R-3m Sb2Te3(0001)/Fm-3m SrF2(111) by r²SCAN+rVV10 → ideal work of separation (W_sep) 0.258 J/m^2, minimum distance across the interface d_min 3.73 angstrom, dipole potential step across the interface -0.0652 eV
Pmc21 AlGaN2(100) [wurtzite (11-20)] on I-4 ZnGa2S4(100) by r²SCAN+rVV10 → ideal work of separation (W_sep) 0.495 J/m^2, minimum distance across the interface d_min 2.40 angstrom, dipole potential step across the interface 0.529 eV
F-43m ZnS(110)/P42/mnm TiO2(100) by r²SCAN+rVV10 → ideal work of separation (W_sep) 0.243 J/m^2, minimum distance across the interface d_min 2.11 angstrom, dipole potential step across the interface 0.209 eV
P6/mmm VB2(10-11)/R-3 CaPdF6(01-12) by r²SCAN+rVV10 (remark: this method failed a lab check: work of separation) → ideal work of separation (W_sep) 2.31 J/m^2
Pnma BaCO3(001)/P63mc ZnO(10-10) by r²SCAN+rVV10 → ideal work of separation (W_sep) 1.11 J/m^2, minimum distance across the interface d_min 2.04 angstrom, dipole potential step across the interface -3.35 eV
Im-3m Na(100)/Pnma Ru2Si(001), lattice match 2 by r²SCAN+rVV10 → ideal work of separation (W_sep) 1.52 J/m^2, minimum distance across the interface d_min 2.85 angstrom, work function of Na minus that of Ru2Si -2.08 eV
Pm-3m SrTiO3(110) on Cmce P(010) by r²SCAN+rVV10 → ideal work of separation (W_sep) 0.25 J/m^2, minimum distance across the interface d_min 1.70 angstrom, dipole potential step across the interface -0.77 eV
I4/mmm MoSi2(001) on P4/nmm CuMnAs(100) by r²SCAN+rVV10 → ideal work of separation (W_sep) 2.38 J/m^2, minimum distance across the interface d_min 2.32 angstrom, work function of MoSi2 minus that of CuMnAs 0.278 eV
P-62m Pd2Si(11-21) on P4/mmm FePt(101) by r²SCAN+rVV10 → ideal work of separation (W_sep) 3.34 J/m^2, minimum distance across the interface d_min 2.34 angstrom, work function of Pd2Si minus that of FePt 0.28 eV
Cmcm Pd3S(110)/Fm-3m Cu(110) by r²SCAN+rVV10 → ideal work of separation (W_sep) 3.24 J/m^2, minimum distance across the interface d_min 2.30 angstrom, work function of Pd3S minus that of Cu 0.568 eV
Pnma YCuS2(100)/F-43m ZnTe(100) by r²SCAN+rVV10 → ideal work of separation (W_sep) 0.416 J/m^2, minimum distance across the interface d_min 2.34 angstrom, dipole potential step across the interface -0.252 eV
Cmcm BaPd(010)/P-4m2 Ga2AsP(112) [zincblende (110)] by r²SCAN+rVV10 (remark: this method failed a lab check: work of separation) → ideal work of separation (W_sep) 0.859 J/m^2